{"compound": "K2NaN3H6", "space_group": "P4_2/m, #84", "system": "holes", "method": "HSE06+SOC", "remark": "The holes are so heavy that they may hop rather than move in bands, which the calculation assumes", "peak τ-scaled power factor σS²/τ at 600 K [×10¹⁰ W/(m K² s)]": 4.2, "peak τ-scaled power factor σS²/τ at 900 K [×10¹⁰ W/(m K² s)]": 4.4}
{"compound": "Nb3PbS6", "space_group": "P6_3/mcm, #193", "system": "holes", "method": "r²SCAN+SOC", "remark": "The undoped crystal's own electrons and holes change the coefficient by 10 μV/K or more up to 10²¹ per cm³ at 300 K, up to 10²¹ at 600 K and up to 10²¹ at 900 K, and the second set's often at heavier doping and lower temperature too. Those values hang on the overlap, and on giving electrons and holes the same relaxation time. r2SCAN can close a real gap. HSE06 gives these bands no gap", "peak τ-scaled power factor σS²/τ at 300 K [×10¹⁰ W/(m K² s)]": 2.0, "peak τ-scaled power factor σS²/τ at 600 K [×10¹⁰ W/(m K² s)]": 7.4, "peak τ-scaled power factor σS²/τ at 900 K [×10¹⁰ W/(m K² s)]": 14}
{"compound": "ZrGeTe4", "space_group": "Cmc21", "system": "electrons", "method": "HSE06+SOC", "peak τ-scaled power factor σS²/τ at 300 K [×10¹⁰ W/(m K² s)]": 7.0, "peak τ-scaled power factor σS²/τ at 600 K [×10¹⁰ W/(m K² s)]": 18, "peak τ-scaled power factor σS²/τ at 900 K [×10¹⁰ W/(m K² s)]": 27}
{"compound": "BaMgAs2", "space_group": "Fmm2", "system": "electrons", "method": "HSE06+SOC", "peak τ-scaled power factor σS²/τ at 300 K [×10¹⁰ W/(m K² s)]": 15, "peak τ-scaled power factor σS²/τ at 600 K [×10¹⁰ W/(m K² s)]": 25, "peak τ-scaled power factor σS²/τ at 900 K [×10¹⁰ W/(m K² s)]": 45}
{"compound": "CsPbCO3F", "space_group": "P-6m2, #187", "system": "electrons", "method": "r²SCAN+SOC", "peak τ-scaled power factor σS²/τ at 300 K [×10¹⁰ W/(m K² s)]": 6.7, "peak τ-scaled power factor σS²/τ at 600 K [×10¹⁰ W/(m K² s)]": 21, "peak τ-scaled power factor σS²/τ at 900 K [×10¹⁰ W/(m K² s)]": 38}
{"compound": "rock-salt NaH", "system": "holes", "method": "r²SCAN+SOC", "peak τ-scaled power factor σS²/τ at 300 K [×10¹⁰ W/(m K² s)]": 55, "peak τ-scaled power factor σS²/τ at 600 K [×10¹⁰ W/(m K² s)]": 110, "peak τ-scaled power factor σS²/τ at 900 K [×10¹⁰ W/(m K² s)]": 130}
{"compound": "rhombohedral ErOF", "system": "electrons", "method": "r²SCAN+SOC", "peak τ-scaled power factor σS²/τ at 300 K [×10¹⁰ W/(m K² s)]": 19, "peak τ-scaled power factor σS²/τ at 600 K [×10¹⁰ W/(m K² s)]": 36, "peak τ-scaled power factor σS²/τ at 900 K [×10¹⁰ W/(m K² s)]": 50}
{"compound": "Mo3InSe3", "space_group": "P6_3/m, #176", "system": "holes", "method": "HSE06+SOC", "peak τ-scaled power factor σS²/τ at 600 K [×10¹⁰ W/(m K² s)]": 0.65, "peak τ-scaled power factor σS²/τ at 900 K [×10¹⁰ W/(m K² s)]": 0.090}
{"compound": "AlY2F9", "space_group": "P-3m1, #164", "system": "holes", "method": "HSE06+SOC", "peak τ-scaled power factor σS²/τ at 300 K [×10¹⁰ W/(m K² s)]": 27, "peak τ-scaled power factor σS²/τ at 600 K [×10¹⁰ W/(m K² s)]": 31, "peak τ-scaled power factor σS²/τ at 900 K [×10¹⁰ W/(m K² s)]": 31}
{"compound": "W2YLiO8", "space_group": "P2/c, #13", "system": "electrons", "method": "HSE06+SOC", "remark": "The electrons are so heavy that they may hop rather than move in bands, which the calculation assumes", "peak τ-scaled power factor σS²/τ at 300 K [×10¹⁰ W/(m K² s)]": 8.4, "peak τ-scaled power factor σS²/τ at 600 K [×10¹⁰ W/(m K² s)]": 14, "peak τ-scaled power factor σS²/τ at 900 K [×10¹⁰ W/(m K² s)]": 14}
{"compound": "defect chalcopyrite Ga2MgSe4", "system": "electrons", "method": "r²SCAN+SOC", "peak τ-scaled power factor σS²/τ at 300 K [×10¹⁰ W/(m K² s)]": 2.2, "peak τ-scaled power factor σS²/τ at 600 K [×10¹⁰ W/(m K² s)]": 12, "peak τ-scaled power factor σS²/τ at 900 K [×10¹⁰ W/(m K² s)]": 32}
{"compound": "SrSb2", "space_group": "P2_1/m, #11", "system": "holes", "method": "r²SCAN+SOC", "remark": "The undoped crystal's own electrons and holes change the coefficient by 10 μV/K or more up to 10¹⁹ per cm³ at 300 K, up to 10²⁰ at 600 K and up to 10²⁰ at 900 K, and the second set's often at heavier doping and lower temperature too. Those values, of which some even have their sign reversed, hang on the gap, and on giving electrons and holes the same relaxation time. r2SCAN usually makes a gap too narrow. HSE06 gives these bands a gap of 0.07 eV", "peak τ-scaled power factor σS²/τ at 300 K [×10¹⁰ W/(m K² s)]": 8.4, "peak τ-scaled power factor σS²/τ at 600 K [×10¹⁰ W/(m K² s)]": 20, "peak τ-scaled power factor σS²/τ at 900 K [×10¹⁰ W/(m K² s)]": 24}
{"compound": "Sr3CaS4", "space_group": "Cmmm", "system": "holes", "method": "r²SCAN+SOC", "peak τ-scaled power factor σS²/τ at 300 K [×10¹⁰ W/(m K² s)]": 11, "peak τ-scaled power factor σS²/τ at 600 K [×10¹⁰ W/(m K² s)]": 34, "peak τ-scaled power factor σS²/τ at 900 K [×10¹⁰ W/(m K² s)]": 56}
{"compound": "GaMg2AgS4", "space_group": "I-42m, #121", "system": "holes", "method": "r²SCAN+SOC", "peak τ-scaled power factor σS²/τ at 300 K [×10¹⁰ W/(m K² s)]": 19, "peak τ-scaled power factor σS²/τ at 600 K [×10¹⁰ W/(m K² s)]": 28, "peak τ-scaled power factor σS²/τ at 900 K [×10¹⁰ W/(m K² s)]": 33}
{"compound": "InGeO3", "space_group": "C2/c, #15", "system": "holes", "method": "r²SCAN+SOC", "peak τ-scaled power factor σS²/τ at 300 K [×10¹⁰ W/(m K² s)]": 9.2, "peak τ-scaled power factor σS²/τ at 600 K [×10¹⁰ W/(m K² s)]": 15, "peak τ-scaled power factor σS²/τ at 900 K [×10¹⁰ W/(m K² s)]": 18}
{"compound": "Ta2O5", "space_group": "C2, #5", "system": "holes", "method": "r²SCAN+SOC", "peak τ-scaled power factor σS²/τ at 300 K [×10¹⁰ W/(m K² s)]": 13, "peak τ-scaled power factor σS²/τ at 600 K [×10¹⁰ W/(m K² s)]": 39, "peak τ-scaled power factor σS²/τ at 900 K [×10¹⁰ W/(m K² s)]": 58}
{"compound": "In4Ba3O9", "space_group": "R32, #155", "system": "electrons", "method": "r²SCAN+SOC", "peak τ-scaled power factor σS²/τ at 300 K [×10¹⁰ W/(m K² s)]": 2.2, "peak τ-scaled power factor σS²/τ at 600 K [×10¹⁰ W/(m K² s)]": 6.0, "peak τ-scaled power factor σS²/τ at 900 K [×10¹⁰ W/(m K² s)]": 11}
{"compound": "NbGaCa2O6", "space_group": "C2/m, #12", "system": "electrons", "method": "r²SCAN+SOC", "peak τ-scaled power factor σS²/τ at 300 K [×10¹⁰ W/(m K² s)]": 11, "peak τ-scaled power factor σS²/τ at 600 K [×10¹⁰ W/(m K² s)]": 26, "peak τ-scaled power factor σS²/τ at 900 K [×10¹⁰ W/(m K² s)]": 32}
{"compound": "Tl4O3", "space_group": "P2_1/m, #11", "system": "holes", "method": "HSE06+SOC", "maximum power factor divided by relaxation time at 300 K with a Seebeck coefficient magnitude of at least 100 μV/K [×10¹⁰ W/(m K² s)]": 11}
{"compound": "LiLa2HO3", "space_group": "Immm", "system": "holes", "method": "r²SCAN+SOC", "peak τ-scaled power factor σS²/τ at 300 K [×10¹⁰ W/(m K² s)]": 9.1, "peak τ-scaled power factor σS²/τ at 600 K [×10¹⁰ W/(m K² s)]": 17, "peak τ-scaled power factor σS²/τ at 900 K [×10¹⁰ W/(m K² s)]": 25}
{"compound": "CuNiSbS3", "space_group": "P212121", "system": "electrons", "method": "r²SCAN+SOC", "remark": "The undoped crystal's own electrons and holes change the coefficient by 10 μV/K or more up to 10¹⁹ per cm³ at 600 K and up to 10²⁰ at 900 K, and the second set's often at heavier doping and lower temperature too. Those values, of which some even have their sign reversed, hang on the gap, and on giving electrons and holes the same relaxation time. r2SCAN usually makes a gap too narrow", "peak τ-scaled power factor σS²/τ at 300 K [×10¹⁰ W/(m K² s)]": 16, "peak τ-scaled power factor σS²/τ at 600 K [×10¹⁰ W/(m K² s)]": 27, "peak τ-scaled power factor σS²/τ at 900 K [×10¹⁰ W/(m K² s)]": 30}
{"compound": "TlScSe2", "space_group": "R-3m", "system": "electrons", "method": "HSE06+SOC", "peak τ-scaled power factor σS²/τ at 300 K [×10¹⁰ W/(m K² s)]": 14, "peak τ-scaled power factor σS²/τ at 600 K [×10¹⁰ W/(m K² s)]": 37, "peak τ-scaled power factor σS²/τ at 900 K [×10¹⁰ W/(m K² s)]": 64}
{"compound": "RbSr(CO3)F", "space_group": "P-6m2", "system": "holes", "method": "r²SCAN+SOC", "peak τ-scaled power factor σS²/τ at 300 K [×10¹⁰ W/(m K² s)]": 11, "peak τ-scaled power factor σS²/τ at 600 K [×10¹⁰ W/(m K² s)]": 20, "peak τ-scaled power factor σS²/τ at 900 K [×10¹⁰ W/(m K² s)]": 24}
{"compound": "Sn2CaO5", "space_group": "P-1, #2", "system": "electrons", "method": "HSE06+SOC", "peak τ-scaled power factor σS²/τ at 300 K [×10¹⁰ W/(m K² s)]": 2.4, "peak τ-scaled power factor σS²/τ at 600 K [×10¹⁰ W/(m K² s)]": 6.6, "peak τ-scaled power factor σS²/τ at 900 K [×10¹⁰ W/(m K² s)]": 12}